Simulation summary

Calculations on NiCoB2 [Amm2] with PET-OMat-S (machine-learned potential) yield a cell volume (Z = 2) of 63.31 Å³.
Calculations on Sc2YN3 [Immm] with r²SCAN yield a cell volume (12 atoms) of 150.8 Å³ and a volume per atom of 12.56 Å³.
Calculations on GaInN2 [Cm] with GGA-PBEsol yield a cell volume of 213.6 Å³ and a number of formula units Z of 4.
With r²SCAN, we obtain for WAs [P6_3mc] a cell volume of 69.94 Å³, a number of formula units Z of 2 and a volume per atom of 17.49 Å³.
Calculations on WNa2Br6 [Fm-3m] with DFT-LDA yield a cell volume of 962.9 Å³, a number of atoms in the cell of 36 and a volume per atom of 26.75 Å³.
With SOGGA, we obtain for InAg2CuLa4 [R-3m] a cell volume (hexagonal axes) of 620.6 Å³, a number of atoms in the cell of 24 and a volume per atom of 25.86 Å³.
With PET-OMAD-S (machine-learned potential), we obtain for rock-salt BaS a cell volume (Z = 4) of 255.5 Å³ and a volume per atom of 31.94 Å³.
With PET-OMat-S (machine-learned potential), we obtain for CoMn2Cr [Fm-3m] a cell volume of 191.9 Å³ and a number of formula units Z of 4.
With r²SCAN, we obtain for PbSb2O6-type CaSb2O6 a cell volume of 120.4 Å³ and a number of atoms in the cell of 9.
Calculations on CuCaLiF6 [P-31c] with r²SCAN yield a cell volume (18 atoms) of 215.1 Å³.
With GGA-PBEsol, we obtain for Rh2Nb [Fd-3m] a cell volume of 364.4 Å³ and a number of formula units Z of 8.
Calculations on SmK3As2S8 [C2/c] with vdW-DF2 yield a cell volume (Z = 4) of 1651 Å³.
Calculations on Co4La5 [C2/m] with r²SCAN yield a cell volume (Z = 2) of 459.0 Å³.
Calculations on SnIn2Se [I-42d] with N12 yield a cell volume of 530.7 Å³ and a number of atoms in the cell of 16.
With PET-MAD-S 1.6 (machine-learned potential), we obtain for Nowotny–Juza ZnLiAs a cell volume (12 atoms) of 205.7 Å³.
Calculations on Al3Ga3In2As8 [P3m1] with HSE yield a cell volume of 385.6 Å³ and a number of formula units Z of 1.
Calculations on CsTlI4 [P21/c] with r2SCAN+rVV10 yield a cell volume of 1103 Å³, a number of formula units Z of 4 and a volume per atom of 45.94 Å³.
Calculations on diamond-cubic Ge [Fd-3m] with GGA-PBE yield a cell volume of 191.0 Å³ and a number of atoms in the cell of 8.
Calculations on Ga2CuPSe2 [I-4m2] with PET-OMat-S (machine-learned potential) yield a cell volume (Z = 2) of 264.0 Å³.
Calculations on Ru2GeSi [P2_1] with GGA-PBE yield a cell volume (8 atoms) of 111.7 Å³.
With MACE-MPA-0+D3(BJ) (machine-learned potential), we obtain for GePTe3 [R-3] a cell volume (hexagonal axes) of 841.1 Å³ and a number of atoms in the cell of 30.
Calculations on CO2 phase III with rVV10 (remark: doubtful: two programs disagree under rVV10) yield a cell volume of 167.8 Å³, a number of atoms in the cell of 12 and a volume per atom of 13.99 Å³.
With r²SCAN, we obtain for AmCs4O5 [I4] a cell volume (20 atoms) of 476.6 Å³.
With r²SCAN, we obtain for Nb4Ta2Si5 [Ibam] a cell volume (44 atoms) of 689.5 Å³.
Calculations on ZrC2O6 [P-1] with r2SCAN+rVV10 yield a cell volume of 913.0 Å³ and a number of atoms in the cell of 72.
Calculations on NaNiO2 [Pmmn] with r2SCAN+rVV10 yield a cell volume (8 atoms) of 76.93 Å³.
With WC, we obtain for Pd2BaP4 [I4/mmm] a cell volume of 275.1 Å³, a number of formula units Z of 2 and a volume per atom of 19.65 Å³.
With MEAM (force field), we obtain for L10 FeNi [P4/mmm] a cell volume of 23.02 Å³, a number of atoms in the cell of 2 and a volume per atom of 11.51 Å³.
Calculations on K3PS2Se2 [Fmm2] with r²SCAN yield a cell volume of 944.2 Å³, a number of atoms in the cell of 32 and a volume per atom of 29.51 Å³.
Calculations on Zn2LiAu3 [P4/mmm] with GGA-PBEsol yield a cell volume of 89.45 Å³ and a number of formula units Z of 1.
Calculations on FeYF6 [C2/m] with r2SCAN+rVV10 yield a cell volume (16 atoms) of 207.8 Å³ and a volume per atom of 12.99 Å³.
With r²SCAN, we obtain for Al16Fe4Nb3Hf [P4/mmm] a cell volume of 357.8 Å³ and a number of atoms in the cell of 24.